DFT results

| Formula | Space group | Method | Net spin moment (with spin-orbit coupling) [μB per formula unit] |
|---|---|---|---|
| Sc7Bi | Fm-3m | r²SCAN | 3.05 |
| Na2U3S8 | C2/m, #12 | r2SCAN+rVV10 | 1.85 |
| La4AuGe3 | Pmm2, #25 | r²SCAN | 0.55 |
| Ni3Pt7Cu2 | Fmmm, #69 | r²SCAN | 4.12 |
| Ba6PdAu | P-31c | r²SCAN | 0.31 |
| Ba2Au2SnAs | P-6m2, #187 | r²SCAN | 0.23 |
| Y4AuC2Bi | P-6m2, #187 | r²SCAN | 0.74 |
| La4CoSn | C2/m | r²SCAN | 0.49 |
| Rb3Np3SnSe8 | P2/m, #10 | r2SCAN+rVV10 | 10.55 |
| Sb2(PO4)3 | R-3, #148 | r²SCAN | 1.00 |
| La4FeBi2 | I4/mmm, #139 | r2SCAN+rVV10 | 0.14 |
| ZrTiIr2 | P4/mmm, #123 | r²SCAN | 0.16 |
| Y6Au2Se | P2_1/c, #14 | r²SCAN | 1.57 |
| K2CdPu3O12 | P2/c | r²SCAN | 3.82 |
| YIr2Al3 | P6/mmm, #191 | r²SCAN | 0.40 |